First-principles data

## trigonal strontium calcium arsenide SrCa2As2 (P-3m1, no. 164)
PET-OMat-S+D3(BJ) (machine-learned potential) results
unit-cell volume: 148.1 Å³
number of formula units Z: 1

## δ-AuSn
RPBE results
volume of the conventional unit cell (4 atoms): 98.39 Å³

## rhombohedral Co2Ag2Cu intermetallic (R3m, no. 160)
EAM (force field) results
unit cell volume (hexagonal axes): 209.2 Å³
number of formula units Z: 3
volume per atom: 13.94 Å³

## trigonal SnPt3S6Se2 (P3m1, no. 156)
optPBE-vdW results
volume of the unit cell (Z = 1): 259.6 Å³

## orthorhombic BaAu2GeSe4 (I222, no. 23)
DFT-PBEsol results
unit cell volume: 430.4 Å³
number of atoms in the cell: 16

## monoclinic KFe2SbO5 (P2/c, no. 13)
r²SCAN+U results
cell volume V (18 atoms): 271.6 Å³

## ZrW2NbC4 (C2/m)
DFT-r2SCAN results
volume of the conventional unit cell: 179.1 Å³
number of formula units Z: 2
volume per atom: 11.20 Å³

## trigonal Pt2In3 intermetallic (P-3m1, no. 164)
DFT-r2SCAN results
cell volume (Z = 1): 100.6 Å³

## tetragonal cesium cadmium oxide Cs2CdO2 (I4/mmm, no. 139)
r²SCAN+rVV10 results
conventional cell volume: 276.0 Å³
number of formula units Z: 2
volume per atom: 27.60 Å³

## alpha-CsCl
SevenNet-l3i5 (machine-learned potential) results
cell volume V: 75.01 Å³
number of formula units Z: 1
volume per atom: 37.51 Å³

## tetragonal Mn2NiPd intermetallic (P4/nmm, no. 129)
DFT (LDA) results
remark: not the ground state; doubtful: it relaxed to a cell whose proportions differ from the given one's by over 8%
unit-cell volume (8 atoms): 89.27 Å³

## tetragonal Co2NiAl3 intermetallic (P4/mmm, no. 123)
vdW-DF3-opt2 results
conventional cell volume (6 atoms): 69.54 Å³

## rhombohedral tantalum molybdenum sulfide Ta3MoS8 (R3m, no. 160)
r²SCAN+rVV10 results
cell volume V (hexagonal axes): 689.0 Å³
number of formula units Z: 3
volume per atom: 19.14 Å³

## tetragonal lanthanum iridium gallium nitride LaIrGaN (P4/nmm, no. 129)
DFT-r2SCAN results
volume of the unit cell: 139.7 Å³
number of atoms in the cell: 8

## rhombohedral magnesium chromium chloride MgCrCl6 (R-3, no. 148)
DFT-PBEsol results
unit cell volume (hexagonal axes): 495.6 Å³
number of formula units Z: 3

## Mg3Ru (Pm-3m)
DFT-r2SCAN results
volume of the unit cell (Z = 1): 70.88 Å³
volume per atom: 17.72 Å³

## rhombohedral strontium palladium fluoride SrPdF6 (R-3, no. 148)
r²SCAN+rVV10 results
volume of the unit cell (hexagonal axes): 349.0 Å³
number of formula units Z: 3

## dhcp Al
DFT (LDA) results
volume of the conventional unit cell (4 atoms): 63.48 Å³

## antifluorite Mg2Ge (Fm-3m, no. 225)
PBEsol+D3(BJ) results
cell volume V: 248.7 Å³
number of formula units Z: 4

## LuRuSn (P4/nmm)
DFT-HSE06 results
unit cell volume (6 atoms): 131.4 Å³
volume per atom: 21.89 Å³

## Ti2NbMo3 (Pm)
DFT-r2SCAN results
unit cell volume: 97.03 Å³
number of atoms in the cell: 6

## trigonal W3MoS4Se4 (P3m1, no. 156)
PBE+D3(BJ) results
volume of the unit cell: 222.4 Å³
number of atoms in the cell: 12

## monoclinic GaTe
MACE-MPA-0 (a learned potential that was trained on PBE), at its own relaxed structure and not DFT's results
volume of the unit cell: 781.7 Å³
number of formula units Z: 12
volume per atom: 32.57 Å³

## triclinic cobalt manganese fluoride CoMn2F6 (P-1, no. 2)
r²SCAN+U results
unit-cell volume (18 atoms): 225.9 Å³

## monoclinic CdPb2SnTe3S (Pm, no. 6)
PET-MAD-S 1.6 (machine-learned potential) results
cell volume V: 249.6 Å³
number of formula units Z: 1

## orthorhombic Hf2TaB2C2 (Immm, no. 71)
DFT-PBE results
unit cell volume: 156.1 Å³
number of atoms in the cell: 14

## monoclinic Ni8Ir15Au4 intermetallic (C2/m, no. 12)
DFT-r2SCAN results
cell volume V (54 atoms): 744.1 Å³

## α-HgCrO4
DFT-r2SCAN results
unit cell volume (24 atoms): 347.0 Å³
volume per atom: 14.46 Å³

## monoclinic PtSSe (Cm, no. 8)
r²SCAN+D3(BJ) results
volume of the unit cell (Z = 6): 361.8 Å³

## MgZn3SeSTe2 (Pm)
MACE-MPA-0 (machine-learned potential) results
volume of the unit cell: 214.0 Å³
number of formula units Z: 1
volume per atom: 26.75 Å³

## tetragonal rubidium gold silicide RbAu2Si2 (I4/mmm, no. 139)
DFT-PBEsol results
volume of the conventional unit cell (Z = 2): 207.0 Å³

## orthorhombic praseodymium copper germanide PrCuGe2 (Cmcm, no. 63)
DFT-r2SCAN results
cell volume: 312.8 Å³
number of atoms in the cell: 16
volume per atom: 19.55 Å³